Calculated properties

- trigonal Sc₃Ga₂Al₃N₈ (space group P3m1): DFT-PBEsol unit cell volume 193.0 Å³, number of formula units Z 1
- cubic HfCu₃Se₄ (space group P4̄3m): r2SCAN-L cell volume V (8 atoms) 186.3 Å³, volume per atom 23.29 Å³
- Pt8Ga (space group I4/mmm): DFT-HSE06 unit-cell volume 269.7 Å³, number of formula units Z 2
- tetragonal Hf₃Se₂ (space group I4/mmm): rVV10 unit cell volume (10 atoms) 220.1 Å³
- hexagonal NbOSe (space group P6₃mc): PBE+D3(BJ) unit-cell volume 99.05 Å³, number of formula units Z 2
- monoclinic LaBi₃Te₆ (space group P2₁/m): r2SCAN+rVV10 unit cell volume (Z = 2) 712.4 Å³
- tetragonal SnSiGe₂ (space group P4̄m2): GFN1-xTB (tight binding) cell volume V 100.9 Å³, number of formula units Z 1, volume per atom 25.23 Å³
- monoclinic Ba₂(O₂)F₂ (space group C2/m): DFT-HSE06 unit cell volume 217.0 Å³, number of atoms in the cell 12
- monoclinic Ca₄Sn₂S₃O₅ (space group Pm): MACE-MPA-0 (machine-learned potential) volume of the conventional unit cell 248.2 Å³, number of formula units Z 1
- trigonal Ti₆Y₂N (space group P3̄m1): DFT-PBEsol unit cell volume (9 atoms) 163.8 Å³, volume per atom 18.20 Å³
- triclinic Cu₂ZnSiTe₄ (space group P1): PET-MAD-S 1.6 (machine-learned potential) cell volume 426.7 Å³, number of atoms in the cell 16
- monoclinic AgTaSb₂Te₆ (space group P2₁/m): r2SCAN+rVV10 conventional cell volume (Z = 2) 594.4 Å³, volume per atom 29.72 Å³
- hexagonal Rb₃As (space group P6₃/mmc): DFT-r2SCAN volume of the conventional unit cell 343.9 Å³, number of formula units Z 2
- tetragonal Cs₄Na₄PoTe₃ (space group I4mm): PET-MAD-S 1.6 (machine-learned potential) unit cell volume (24 atoms) 974.9 Å³
- monoclinic Fe₁₃O₂₀ (space group P2₁/c): DFT-r2SCAN volume of the unit cell 656.0 Å³, number of formula units Z 2
- rhombohedral ordered HgS₀.₅Se₀.₅ (space group R3̄m): rVV10 unit cell volume (hexagonal axes, 12 atoms) 285.5 Å³, volume per atom 23.80 Å³
- monoclinic RbLiErCl₅ (space group C2/c): r2SCAN+rVV10 unit cell volume (32 atoms) 917.1 Å³, volume per atom 28.66 Å³
- Sr2Mn2O5 (space group Pbam): PBE+U cell volume V 238.7 Å³, number of atoms in the cell 18
- monoclinic Zn₂Al₂O₅ (space group P2₁): DFT-r2SCAN cell volume V 726.5 Å³, number of atoms in the cell 72
- BaCuSbTe3 (space group Pmn21): DFT-r2SCAN volume of the conventional unit cell (24 atoms) 830.4 Å³
- cubic SrPd₃O₄ (space group Pm3̄n): DFT-HSE06 unit cell volume (16 atoms) 197.0 Å³, volume per atom 12.31 Å³
- orthorhombic V₂Ru₂Ga (space group Cmcm): MACE-MPA-0 (machine-learned potential) volume of the conventional unit cell (Z = 4) 274.6 Å³
- orthorhombic Co₅Al₃ (space group Cmmm): DFT-PBEsol volume of the unit cell 177.1 Å³, number of atoms in the cell 16
- tetragonal TiNbFe₄Sn₂ (space group P4/mmm): DFT-r2SCAN unit cell volume 117.4 Å³, number of formula units Z 1
- monoclinic PtNiSi₂ (space group P2₁/m): SevenNet-0 (machine-learned potential) conventional cell volume (Z = 2) 110.9 Å³
- ZrTa2SiC4 (space group R3m): DFT-PBEsol cell volume V (hexagonal axes, 24 atoms) 259.1 Å³, volume per atom 10.79 Å³
- monoclinic CoZnO₂ (space group Cm): DFT-PBEsol volume of the conventional unit cell (Z = 6) 276.6 Å³
- orthorhombic RaZrS₃ (space group Pnma): r2SCAN+rVV10 conventional cell volume 510.4 Å³, number of atoms in the cell 20, volume per atom 25.52 Å³
- triclinic Y₂SbO₅ (space group P1̄): r2SCAN+rVV10 unit cell volume 865.9 Å³, number of atoms in the cell 64
- orthorhombic Nb₄Ge₃ (space group I222): DFT-r2SCAN volume of the unit cell 717.4 Å³, number of atoms in the cell 42
- MgCd4S2Se3 (space group R3m): DFT (LDA) unit cell volume (hexagonal axes, 30 atoms) 776.8 Å³
- hexagonal Na₆MnTe₄ (space group P6₃mc): r2SCAN+rVV10 unit cell volume 659.8 Å³, number of atoms in the cell 22, volume per atom 29.99 Å³